Computed values

MACE-MPA-0 (machine-learned potential) predicts that ScRuNiIn in F-43m has a unit cell volume of 258.4 Å³, a number of formula units Z of 4 and a volume per atom of 16.15 Å³.